Compound; Space group; Functional; Energy above hull [meV/atom]; Cohesive energy [eV/atom]; States at Fermi level [per eV per atom]; Unenhanced Sommerfeld coefficient [mJ/(mol K²)]; Density [g/cm³]; Formation energy with spin-orbit coupling [eV/atom]
RuIrGaSi; F-43m; r²SCAN; 74; 5.74; 0.14; 1.28; 12.39; -0.499